Within r2SCAN, AuNbZn₂ (#123) is found to have a ΔEf of -0.2 eV/atom.

D022 Al₃V was studied in rev-vdW-DF2, where its net spin moment equals 0.0 μB per atom.

Within r2SCAN, Cr₅Ga₂Ti (#115) (at 300 K) is found to have a phonon frequency at which cumulative κ_lat reaches 50% of the total of 113 cm⁻¹ and a phonon frequency at which cumulative κ_lat reaches 90% of the total of 203 cm⁻¹.

ordered Ga₀.₂₅Al₀.₇₅As (#121) was studied in PET-OMAD-S (machine-learned potential) (remark: without LO-TO splitting), where its top zone-centre optical mode equals 362 cm⁻¹.

Within r2SCAN, ordered Hf₀.₅Zr₀.₅C (#166) is found to have a current spin polarisation (positive for majority spin) of 0.00 %, a min. plasma freq. over all directions of 3.47 eV, a max. eigenvalue of the ωp tensor of 3.49 eV, a ρλ figure of merit of 29.8 10⁻¹⁶ Ω m², a product of bulk resistivity and mean free path along the most favourable axis of 29.5 10⁻¹⁶ Ω m² and a product of bulk resistivity and mean free path along the least favourable axis of 29.9 10⁻¹⁶ Ω m².

Within r2SCAN, YMgPdZn (F-43m) is found to have an average Bader volume of Y of 15.4 Å^3, an average Bader volume of Mg of 6.7 Å^3, an average Bader volume of Pd of 30.4 Å^3 and an average Bader volume of Zn of 24.9 Å^3.

Within r2SCAN+U, CrHfTiO6 (P42nm) is found to have a mh* (ab plane) of 1.7 m_0 and a hole mass parallel to the c-axis of 2.4 m_0.

Cr₄K₄SeTe₇ (#156) was studied in r2SCAN+rVV10, where its mass per unit volume equals 4.88 g/cm³, its E_hull (compound itself excluded from the hull) equals 12 meV/atom and its E_coh equals 3.27 eV/atom.